Calculated properties

| crystal | symmetry | theory | shortest Cu–Cu distance [Å] | Ni–Cu nearest-neighbor distance [Å] | Y–Ni nearest-neighbor distance [Å] |
|---|---|---|---|---|---|
| YNi2Cu3 | P6/mmm | r2SCAN | 2.45 | 2.45 | 2.83 |